First-principles data

[r2SCAN meta-GGA] BiEuO2I (space group P21/m, monoclinic): effective density of states in the valence band at 300 K = 2.4e+21 per cm³, spacing between the uppermost valence band and the next one of like spin = 0.00 eV
[r2SCAN+U+rVV10] RbTl2VCl6 (space group R-3): effective density of states in the valence band at 300 K = 5.2e+20 per cm³, spacing between the uppermost valence band and the next one of like spin = 0.00 eV, E_VBM − E_VBM(opposite spin) = 0.68 eV
[r2SCAN meta-GGA] PuGdO4 (space group I41/amd, tetragonal): effective density of states in the valence band at 300 K = 1.8e+19 per cm³, spacing between the uppermost valence band and the next one of like spin = 0.17 eV, E_VBM − E_VBM(opposite spin) = 0.74 eV